Formula; Symmetry; Functional; Remark; Result
NbTe2Br2; No. 12; r2SCAN+D4; -; "volume of the conventional unit cell (20 atoms) 598.0 Å³; volume per atom 29.90 Å³"
Th2SiGeSe2; No. 71; MACE-MPA-0 (machine-learned potential); -; "volume of the conventional unit cell 285.4 Å³; number of atoms in the cell 12"
Ti3ZrN4; No. 65; DFT-PBEsol; -; "volume of the conventional unit cell 159.6 Å³; number of formula units Z 2; volume per atom 9.972 Å³"
InNaS2; No. 122; hybrid DFT (HSE06); -; "volume of the conventional unit cell 429.5 Å³; number of atoms in the cell 16"
NiThO3; Pm-3m; r2SCAN+U+rVV10; -; volume of the conventional unit cell (5 atoms) 56.15 Å³
SnBrCl; No. 65; rev-vdW-DF2; -; "volume of the conventional unit cell (12 atoms) 421.2 Å³; volume per atom 35.10 Å³"
PtNi2; No. 71; DFT (r2SCAN); -; "volume of the conventional unit cell 73.92 Å³; number of atoms in the cell 6"
bismuth cuprate; No. 130; DFT (r2SCAN); not the ground state; volume of the conventional unit cell (Z = 4) 422.2 Å³